Calculated properties

## HgZn3Ge2S8 (space group C2, monoclinic)
r2SCAN results
density: 4.26 g cm⁻³
ΔE vs. competing phases: 14 meV per atom
cohesive energy: 3.20 eV atom⁻¹

## cubic perovskite barium lithium fluoride
r2SCAN results
density: 5.29 g cm⁻³
ΔE vs. competing phases: -18 meV per atom
cohesive energy: 5.05 eV atom⁻¹
expt.: density 5.2 g/cm³

## Sb2Te2Se (space group R3m, rhombohedral)
r²SCAN+D4 results
density: 6.19 g cm⁻³
ΔE vs. competing phases: 30 meV per atom

## BaSb2Te2S2 (space group P-1, triclinic)
r2SCAN results
density: 4.78 g cm⁻³
cohesive energy: 3.36 eV atom⁻¹

## KCr3O8 (space group C2/m)
r2SCAN results
density: 3.03 g cm⁻³
ΔE vs. competing phases: -24 meV per atom
cohesive energy: 4.90 eV atom⁻¹

## NaInTe2 (sodium indium telluride) (space group I-42d, tetragonal)
r²SCAN+rVV10 results
density: 4.39 g cm⁻³
cohesive energy: 2.90 eV atom⁻¹

## Cs2RbHgF5 (cesium rubidium mercury fluoride) (space group I4/mcm, tetragonal)
r2SCAN results
density: 5.21 g cm⁻³
ΔE vs. competing phases: 100 meV per atom
cohesive energy: 3.19 eV atom⁻¹

## RaPbSe2 (radium lead selenide) (space group Fm-3m, cubic)
optB86b-vdW results
density: 8.28 g cm⁻³
ΔE vs. competing phases: 124 meV per atom